Computed values

Compound & Space group & Functional & Result \\
\hline
Au4Sc3Ca & R-3m & r2SCAN meta-GGA & bulk modulus 88 GPa \\
In2TeS5 & P1 & HSE06 hybrid DFT & computed least direct gap 2.72 eV; computed band gap with spin-orbit coupling 2.52 eV; computed least direct gap with spin-orbit coupling 2.67 eV \\
Nd3NaGeS7 & P6_3 & r2SCAN meta-GGA & rms displacement along one axis at 298 K (Na) 0.098 Å; rms displacement along one axis at 298 K (Nd) 0.086 Å; rms displacement along one axis at 298 K (Ge) 0.083 Å; rms displacement along one axis at 298 K (S) 0.089 Å \\
BeZnGe2N4 & I-4 & r2SCAN meta-GGA & refractive indices for light polarised (across c) 2.290; refractive indices for light polarised (along c) 2.319 \\